Q: What does rVV10 give for AlSiS3 (P-31m)?
A: The K0 is 41 GPa.

Q: What does r²SCAN give for Mn5B3 (I4/mcm)?
A: The formation energy is -0.3 eV per atom.

Task: estimate the r²SCAN result for RbTl4F12 (Im-3m).
Answer: 2p-projected electron count per F site in the occupied bands 5.6 and barycentre of the filled part of the F 2p band referenced to the Fermi energy -4.44 eV

Q: What does r2SCAN+rVV10 with HSE06 band edges give for N vacancy in C16H12N2O8 (P-1) (site 2i at 0.23 0.19 0.63, in equilibrium with the phases into which the crystal would decompose)?
A: The defect formation energy at the valence band maximum (q = 0) is 0.48 eV and the defect formation energy at the valence band maximum (q = -1) is 3.38 eV.

Q: What does r²SCAN give for Zr4Co2In3Sn2 (Pbam)?
A: The K0 is 101 GPa.

Task: estimate the HSE06 with spin–orbit coupling result for p-type carriers in Ba2SrWO6 (C2/m).
Answer: peak thermoelectric power factor per relaxation time at 300 K 14 ×10¹⁰ W/(m K² s), peak thermoelectric power factor per relaxation time at 600 K 21 ×10¹⁰ W/(m K² s) and peak thermoelectric power factor per relaxation time at 900 K 25 ×10¹⁰ W/(m K² s)

Task: estimate the r²SCAN result for LiNdGe2 (Pnma).
Answer: unscreened plasma frequency 2.56 eV, vF,rms 4.27 ×10⁵ m/s, ρλ 34.1 ×10⁻¹⁶ Ω m², minimum plasma frequency 1.93 eV, ħω_p (max) 3.40 eV and figure of merit ρλ along the optimal transport axis 21.5 ×10⁻¹⁶ Ω m²

Q: What does r2SCAN+rVV10 give for a cubic PbF2(111)/hexagonal BeO(11-20) stack?
A: The interface separation energy is 0.954 J/m², the shortest interfacial contact distance is 1.60 Å and the interfacial dipole shift is -1.03 eV.

Task: estimate the r²SCAN result for the (110) surface of Rb2RhCo2S4 (Fmmm) (7.4 Å film).
Answer: work function Φ 3.8 eV

Task: estimate the r²SCAN result for Zr3PdPt2Zn3 (P-62m).
Answer: unscreened intraband plasma energy 3.80 eV, minimum principal-axis bare plasma energy ħω_p,min 3.06 eV, lowest plasmon frequency 13.91 eV, total solar absorptance of an opaque surface 42 %, visible light transmittance of a 10 nm film 19 % and hyperbolic window width 0.00 eV

Q: What does r²SCAN give for La2BN3 (Pmmn)?
A: The density is 5.75 g/cm3 and the cohesive energy per atom is 6.21 eV per atom.

Q: What does r2SCAN+U give for Sr8CuW3O18 (P-1)?
A: The Cu-site μ_spin magnitude (incl. SOC) is 0.70 μB and the net spin moment μS from a spin-orbit calculation is 1.00 μB per formula unit.

Q: What does GGA-PBEsol give for CsCd4P2As (P4/mmm)?
A: The directional harmonic mean hole mass ⟨1/mh*⟩⁻¹ is 0.167 m_e, the shear modulus (VRH average) is 16.89 GPa, the Young's modulus (Voigt–Reuss–Hill average) is 43.04 GPa, the C11 is 80.73 GPa and the C12 is 16.02 GPa.

Task: estimate the r²SCAN result for CaZrV2O8 (I-4m2).
Answer: highest LO frequency of the IR-active modes 979 1/cm

Task: estimate the r²SCAN result for Ba2AuO3 (Cmcm).
Answer: electron DOS effective mass 2.1 m_e, conduction band effective density of states Nc at 300 K 7.6e+19 cm⁻³, energy separation to the next conduction band 0.00 eV, mh 5.0 m_e, DOS effective mass m*_DOS (holes) 9.6 m_e and effective DOS Nv (T = 300 K) 7.4e+20 cm⁻³

Q: What does r²SCAN give for zinc silicate phase II?
A: The energy separation ΔE to the next valence band is 0.03 eV.